First-principles data

| crystal | space group | case | theory | remark | result |
|---|---|---|---|---|---|
| Tl4NpO5 | I4/m | - | r²SCAN+rVV10 | without scattering by spins | lattice thermal conductivity along a at 300 K by the Boltzmann equation in r2SCAN 1.07 W/(m K); lattice thermal conductivity along b at 300 K by the Boltzmann equation in r2SCAN 1.07 W/(m K); lattice thermal conductivity along c at 300 K by the Boltzmann equation in r2SCAN 1.87 W/(m K); mean lattice thermal conductivity with one isotope of each element at 300 K by the Boltzmann equation in r2SCAN 1.34 W/(m K); lattice thermal conductivity in its best direction at 300 K by the Boltzmann equation in r2SCAN 1.87 W/(m K) |
| PtSiBi | C2/m | - | r2SCAN | - | field gradient Vzz (Si) -0.88 ×10²¹ V/m²; field gradient's asymmetry (Si) 0.99; field gradient Vzz (Bi) 26.3 ×10²¹ V/m²; field gradient's asymmetry (Bi) 0.30; quadrupole coupling size (Bi) 269 MHz; highest NQR line (Bi) 44.5 MHz |
| Ti5Ru4Ga | P4/mmm | - | r2SCAN | - | states at the Fermi level per eV per atom of its element (Ti 3d) 0.60; states at the Fermi level per eV per atom of its element (Ru 4d) 0.14; states at the Fermi level per eV per atom of its element (Ga 4s) 0.006; states at the Fermi level per eV per atom of its element (Ga 4p) 0.050 |
| Y2ScAgC | P4/mmm | - | r2SCAN | - | field gradient Vzz (Ag) 8.14 ×10²¹ V/m²; field gradient's asymmetry (Ag) 0.00; field gradient Vzz (C) -0.85 ×10²¹ V/m²; field gradient's asymmetry (C) 0.00 |
| Hf3GeN | Cmcm | - | r2SCAN | - | elastic constant (C11) 281 GPa; elastic constant (C12) 137 GPa; elastic constant (C13) 123 GPa; elastic constant (C22) 253 GPa; elastic constant (C23) 117 GPa; elastic constant (C33) 351 GPa |
| ScFeIn5 | P4/mmm | - | r2SCAN | - | electrons per atom (filled shells, In 5p) 2.1; band centre from the Fermi level (filled shells, In 5p) -3.50 eV |
| Ti3ZnAl2 | P4/mmm | - | PBEsol | - | formation energy -0.35 eV per atom |
| W3MoN4 | Pmn21 | (010) face, film thickness 11.4 Å | HISS | - | density of states within about 0.2 eV of the Fermi level 0.339 states/eV per atom |
| Sc5Co4Si10 | P4/mbm | - | PBEsol | - | superconducting temperature at other mu star (0.10) 3.6 K; superconducting temperature at other mu star (0.16) 1.3 K |
| Cu2Al3 | P-3m1 | - | r2SCAN | - | resistivity at 300 K (a) 6.2 μΩ cm; resistivity at 300 K (c) 7.6 μΩ cm |
| Na5NpO6 | C2/m | - | r2SCAN | - | rms displacement along one axis at 0 K (Na) 0.065 Å; rms displacement along one axis at 0 K (Np) 0.027 Å; rms displacement along one axis at 0 K (O) 0.059 Å |
| ottemannite Sn2S3 | Pnma | - | PBEsol, with HSE06's band energies | - | acoustic phonons' share of the holes' resistance, to the nearest 5% 5 %; momentum relaxation time of holes 12 fs; hole mobility from full matrix elements, along the best axis 36 cm²/(V s); size of the Seebeck coefficient with 10¹⁸ holes per cm³, by that model 490 μV/K; holes' density-of-states mass on HSE06's bands 1.50 mₑ; weighted hole mobility, the mobility times the density-of-states mass to the power 3/2 42 cm²/(V s) |
| Er2B2O5Cl2 | Pbam | - | r²SCAN shifted to the HSE06 gap | - | refractive index at long wavelengths 1.65; electronic permittivity 2.72; refractive index at 589 nm 1.67; birefringence at long wavelengths 0.030; birefringence at 589 nm 0.035; Abbe number 52 |
| LiPbUCl6 | P-31c | - | r²SCAN+U | - | magnetisation 0.14 T |
| Li4CoSn2S7 | C2 | - | HSE06 | - | volume 21.6 Å³ per atom |
| CaMg2Au4Ga | R-3m | - | r2SCAN | - | formation energy -0.53 eV per atom |
| ZnWO4 | P2/c | at 600 K | r2SCAN | - | median speed (heat carriers along the best direction) 2.2 km/s; median lifetime (heat carriers along the best direction) 1.8 ps |
| MgAl4O7 | C2/c | (001) surface, ending in O over 2 O, from the bulk band edges | r2SCAN | - | surface electron affinity 3.26 eV |
| KAc2UO6 | Pnnm | - | r²SCAN+U | - | nearest neighbours (U–O) 2.11 Å; nearest neighbours (Ac–O) 2.47 Å; nearest neighbours (K–O) 2.52 Å |
| P21/m V2O5(001) on I41/amd GdVO4(100) | - | - | r²SCAN+rVV10 with HSE06 band edges | 4f levels left out | valence offset (film less substrate) -1.59 eV; conduction offset (film less substrate) -3.21 eV |
| Ge3Sn5 | R3m | - | LDA | - | density of states within about 0.2 eV of the Fermi level 0.155 states/eV per atom |
| BaMgAg2V2O8 | P-3 | +1.5% [1-100] uniaxial strain | HSE12s | - | volume 13.6 Å³ per atom |
| laffittite (AgHgAsS3) | - | 300 K | r2SCAN | - | lattice thermal conductivity within one 100 nm grain (a) 0.35 W/(m K); lattice thermal conductivity within one 100 nm grain (b) 0.34 W/(m K); lattice thermal conductivity within one 100 nm grain (c) 0.32 W/(m K) |
| Hf5Ga2Si3 | R-3m | - | r2SCAN | - | volume 19.7 Å³ per atom |